Computed values

According to r²SCAN, NbN [P-62m] has a conventional cell volume of 68.76 Å³ and a number of formula units Z of 3.
At the EAM (force field) level, CoAg [R-3m] shows a conventional cell volume (hexagonal axes, Z = 3) of 85.78 Å³.